{"formula": "CoPdAl2", "sg": "P4/mmm", "xc": "r2SCAN", "plasma frequency ω_p [eV]": 6.45, "Fermi velocity v_F (rms) [×10⁵ m/s]": 8.82, "ρλ [×10⁻¹⁶ Ω m²]": 10.8, "minimum plasma frequency [eV]": 5.56, "maximum Drude plasma frequency [eV]": 6.85, "best-axis ρλ [×10⁻¹⁶ Ω m²]": 9.54}